DFT results

r2SCAN meta-GGA predicts that LaYTi [P4/nmm] has a local magnetic moment on La of 0.06 μ_B, a local magnetic moment on Y of -0.22 μ_B and a local magnetic moment on Ti of 0.84 μ_B.
r2SCAN meta-GGA gives Cr2FeTe4 [C2/m, no. 12] a local magnetic moment on Fe of 3.23 μ_B and a local magnetic moment on Cr of 3.28 μ_B.